CaGe2Sc (Amm2, no. 38) by r2SCAN => permittivity at 633 nm (ε1) 9.5, permittivity at 633 nm (ε2) 11
Pd5Au4Al4 (I4/m) by r2SCAN => field gradient Vzz (Al) 1.40 ×10²¹ V/m², field gradient's asymmetry (Al) 0.07, quadrupole coupling size (Al) 4.97 MHz, highest NQR line (Al) 1.49 MHz
S2SeZn3 (Cc, no. 9) by r2SCAN => electron mass (at 19° from c) 0.18 m_e, electron mass (at 19° from the normal to the bc plane) 0.18 m_e, electron mass (along b) 0.18 m_e
Nb2O9Sn3Zn (Cm, no. 8), gap: HSE06, wavelength: 589, thickness: 500 by r²SCAN with independent particles and HSE06's gap, at long wavelengths => long-wave refractive index by independent particles 2.309, long-wave birefringence by independent particles 0.050
C5H10Br2O2 (P2_1/c, no. 14) by r²SCAN+rVV10 => elastic constant (C44) 7.2 GPa, elastic constant (C55) 8.6 GPa, elastic constant (C66) 7.3 GPa, elastic constant (C15) -0.5 GPa, elastic constant (C25) 1.4 GPa, elastic constant (C35) 1.1 GPa
CRhRu2Y (P4/mmm, no. 123) by r2SCAN (remark: metallic, and in good metals electrons carry most of the heat) => bulk over shear modulus 1.82, longitudinal sound speed 6.41 km/s, transverse sound speed 3.61 km/s, mean sound speed 4.02 km/s, Debye temperature 494 K, minimum lattice thermal conductivity 1.3 W/(m K)
Mo7Nb (R-3m, no. 166), Zr replacing Nb (Zr(Nb)), 1 in 4 by PBEsol => density of states within about 0.4 eV of the Fermi level 0.540 states/eV per atom
Al2Pd5Yb (I4/mmm, no. 139) by r2SCAN => field gradient Vzz (Al) -0.80 ×10²¹ V/m², field gradient's asymmetry (Al) 0.00, quadrupole coupling size (Al) 2.85 MHz, highest NQR line (Al) 0.856 MHz
CuF12K6 (R-3, no. 148) by r2SCAN => electron density of states mass 4.8 m_e, effective density of conduction states at 300 K 2.6e+20 per cm³, distance to the next conduction band of its spin 0.05 eV, hole density of states mass 21 m_e, effective density of valence states at 300 K 2.5e+21 per cm³, distance to the next valence band of its spin 0.00 eV
HfO2–SiO2–ZrO2 glass (64 mol% HfO2, 22 mol% SiO2, 14 mol% ZrO2) by r²SCAN+rVV10 (remark: a learned potential made the glass) => density 7.300 g/cm³, Young's modulus 120.161 GPa, mean coordination of the cations 5.795, mean bond length 2.033 Å, formation energy -3.524 eV/atom
Ag5Ga2Mg4 (C2/m, no. 12) by r2SCAN => colour CIELAB (L*) 87, colour CIELAB (a*) 1, colour CIELAB (b*) -2, colour CIELAB (C*) 3
IrMnV2 (F-43m, no. 216) by r2SCAN => colour CIELAB (L*) 83, colour CIELAB (a*) -1, colour CIELAB (b*) 1, colour CIELAB (C*) 2